r2SCAN run on V₇W (R3̄m, No. 166) finished: conventional cell volume (hexagonal axes) = 657.1 Å³, number of formula units Z = 6
r2SCAN run on Nb₆MoZn (I4/mmm, No. 139) finished: unit cell volume (16 atoms) = 276.7 Å³
PBE run on Ba2TiPbO6 (Amm2) finished: unit cell volume = 303.2 Å³, number of atoms in the cell = 20, volume per atom = 15.16 Å³
LDA run on ordered BiSbSe₁.₅Te₁.₅ (C2/m, No. 12) finished: volume of the conventional unit cell = 593.2 Å³, number of atoms in the cell = 20
WC run on RbAlAsH (P3m1, No. 156) finished: unit cell volume (4 atoms) = 90.39 Å³, volume per atom = 22.60 Å³
r2SCAN run on Al₂VO₄ (Imma, No. 74) finished: unit-cell volume = 267.4 Å³, number of atoms in the cell = 28
PET-OMAD-S (machine-learned potential) run on W₂Cu (Fmmm, No. 69) finished: unit cell volume (Z = 4) = 173.0 Å³, volume per atom = 14.42 Å³
LDA run on HgSb₃ (Pm3̄m, No. 221) finished: cell volume (4 atoms) = 101.4 Å³, volume per atom = 25.36 Å³
MACE-MPA-0 (machine-learned potential) run on Cu₂In₃ (P3̄m1, No. 164) finished: unit cell volume (5 atoms) = 101.0 Å³, volume per atom = 20.21 Å³
MACE-MPA-0 (machine-learned potential) run on HfWIr₂O₈ (Pmmm, No. 47) finished: unit cell volume (12 atoms) = 142.0 Å³
PBEsol run on Ni2Pd3AuZn6 (I4mm) finished: cell volume V (Z = 2) = 317.7 Å³
r2SCAN run on Ba6Ni2O9 (Pmmm) finished: unit cell volume = 290.0 Å³, number of atoms in the cell = 17
r2SCAN run on NdRh2As (Cmcm) finished: conventional cell volume (16 atoms) = 302.4 Å³
PBEsol run on InHfSb (P4/nmm, No. 129) finished: volume of the unit cell = 141.3 Å³, number of formula units Z = 2
r2SCAN run on LiAgF₄ (P2₁/c, No. 14) finished: volume of the unit cell = 309.4 Å³, number of formula units Z = 4
PET-OMat-S (machine-learned potential) run on Eu₄Pt (P2/m, No. 10) finished: unit cell volume (Z = 1) = 197.9 Å³